With LDA, we obtain for F6MoRb2 [P-3m1, #164] a cell volume (Z = 1) of 134.2 Å³ and a volume per atom of 14.91 Å³.
With r2SCAN, we obtain for Al4Ba3Ga2 [P-6m2, #187] a cell volume of 549.0 Å³ and a number of atoms in the cell of 18.
Calculations on Hg4MgSeTe4 [I-4, #82] with MACE-MPA-0 (machine-learned potential) yield a cell volume of 706.0 Å³ and a number of formula units Z of 2.
With r2SCAN, we obtain for As2O8PbZr [C2/m, #12] a cell volume of 364.8 Å³ and a number of formula units Z of 2.
Calculations on Hf2O7W [P1, #1] with r2SCAN+rVV10 yield a cell volume of 957.6 Å³, a number of atoms in the cell of 80 and a volume per atom of 11.97 Å³.
With r2SCAN+D3(BJ), we obtain for AsB2InN2 [P3m1, #156] a cell volume (6 atoms) of 64.31 Å³.
Calculations on gadolinium gallium garnet [P-3m1, #164] with r2SCAN yield a cell volume (Z = 1) of 242.4 Å³ and a volume per atom of 12.12 Å³.
Calculations on Mg8In [I4/mmm] with PET-OMat-S (machine-learned potential) yield a cell volume of 409.8 Å³ and a number of formula units Z of 2.
Calculations on Cs2KRbTe6 [Cm] with HSE06 yield a cell volume of 882.1 Å³, a number of formula units Z of 2 and a volume per atom of 44.10 Å³.
Calculations on Ag2Cd3P4Zn2 [P-3m1, #164] with r2SCAN yield a cell volume of 211.4 Å³ and a number of atoms in the cell of 11.
With r2SCAN, we obtain for GdO4V2 [Pnma, #62] a cell volume (28 atoms) of 305.8 Å³.
With r2SCAN+rVV10, we obtain for BiSn2Sr [P4/mmm, #123] a cell volume (Z = 1) of 117.4 Å³.
With r2SCAN+D3(BJ), we obtain for diphosphorus trisulfide [Pnma, #62] a cell volume (Z = 4) of 407.9 Å³.
With r2SCAN+rVV10, we obtain for V11Ni [Immm] a cell volume of 308.4 Å³ and a number of atoms in the cell of 24.
With r2SCAN, we obtain for C7Ga4ISc2Zr10 [R-3m, #166] a cell volume (hexagonal axes, 72 atoms) of 1198 Å³.
Calculations on TaNb3N4 [Cmm2] with SevenNet-l3i5 (machine-learned potential) yield a cell volume of 177.1 Å³ and a number of formula units Z of 2.